First-principles data

Formula & Space group & Functional & Cell volume (16 atoms) [Å³] \\
\hline
tetragonal K$_{2}$SrSiO$_{4}$ & I$\bar{4}$2m & SevenNet-l3i5 (machine-learned potential) & 277.7 \\